Computed values

According to r2SCAN+SOC, conduction electrons in LuAsSe (space group #62) (remark: The undoped crystal's own electrons and holes change the coefficient by 10 μV/K or more up to 10¹⁹ per cm³ at 300 K, up to 10²⁰ at 600 K and up to 10²⁰ at 900 K, and the second set's often at heavier doping and lower temperature too. Those values hang on the gap, and on giving electrons and holes the same relaxation time. r2SCAN usually makes a gap too narrow) has a largest ratio of power factor to scattering time at 900 K with a thermopower of at least 100 μV/K in magnitude of 120 ×10¹⁰ W/(m K² s). According to r2SCAN, HfNiAu (space group #107) has an elastic constant C<sub>11</sub> of 222 GPa, an elastic constant C<sub>12</sub> of 155 GPa, an elastic constant C<sub>13</sub> of 134 GPa, an elastic constant C<sub>33</sub> of 280 GPa, an elastic constant C<sub>44</sub> of 64.1 GPa and an elastic constant C<sub>66</sub> of 116 GPa. According to PET-OMat-S (machine-learned potential), MgYAlSn2 (space group P3m1) (on the lattice of MgYAlGe2) has a lowest optical phonon frequency at Γ (imaginary shown as negative) of 98.73 cm-1. At the r2SCAN+U level, Ba<sub>8</sub>Mn<sub>8</sub>O<sub>21</sub> (space group #6) shows a ΔE<sub>hull</sub> of 0.0 meV per atom and a calculated density of 5.91 g/cm3. According to r2SCAN+rVV10, Na<sub>2</sub>Ag<sub>2</sub>CaCl<sub>6</sub> (space group #12) has a ΔE<sub>hull</sub> of 29 meV per atom, a cohesive energy per atom of 3.46 eV per atom and a calculated density of 3.35 g/cm3. According to r2SCAN, Zr<sub>3</sub>Ru<sub>4</sub>Sb (space group #166) has an unscreened plasma frequency of 2.46 eV, a v<sub>F</sub>,rms of 2.57 ×10⁵ m/s, an electrical resistivity times electron MFP of 24.8 ×10⁻¹⁶ Ω m², a lowest free-carrier plasma energy of 2.44 eV, a largest intraband plasma frequency of 2.49 eV and a ρ × λ (best axis) of 22.3 ×10⁻¹⁶ Ω m². At the r2SCAN+rVV10 level, Nb (space group Im-3m) shows a bulk modulus K of 180 GPa. As measured, it has a bulk modulus of 170 GPa (bcc). According to r2SCAN, CaSn(SO<sub>4</sub>)<sub>2</sub> (space group #164) has a ΔE<sub>hull</sub> of 130 meV per atom, a cohesive energy per atom of 4.65 eV per atom, a calculated density of 3.28 g/cm3 and a formation enthalpy with spin-orbit coupling of -1.820 eV per atom.